At the bond-order (force field) level, Cd2SeTe (P3m1) shows a unit-cell volume of 122.7 Å³ and a number of formula units Z of 1.

According to r2SCAN, silver cyanide (AgCN) (R3m) has a unit-cell volume (hexagonal axes) of 163.9 Å³ and a number of atoms in the cell of 9.

At the PBEsol level, Pb2ZrHfO6 (Fm-3m) shows a unit-cell volume of 563.6 Å³ and a number of formula units Z of 4.

According to PBEsol, Y2Ni2GeSi (P-6m2) has a unit-cell volume of 105.1 Å³ and a number of formula units Z of 1.

According to optB86b-vdW, TlSiP (P-3m1) has a unit-cell volume (Z = 4) of 280.9 Å³.

According to MACE-MPA-0 (machine-learned potential), Ba10InAl10Pb (Pmm2) has a unit-cell volume of 722.8 Å³ and a number of atoms in the cell of 22.

According to r2SCAN+rVV10, Pb3O2Se (Cmcm) has a unit-cell volume of 566.9 Å³ and a number of atoms in the cell of 24.

According to r2SCAN+rVV10, HfGeTe4 (Cmc21) has a unit-cell volume of 711.8 Å³ and a number of atoms in the cell of 24.